Simulation summary

CuF (P63mc, No. 186) by PBE+D3(BJ) => volume of the unit cell (Z = 2) 45.97 Å³
Ba2LiAg3Sn4 (P-4m2, No. 115) by DFT (PBEsol) => volume of the unit cell 257.1 Å³, number of formula units Z 1, volume per atom 25.71 Å³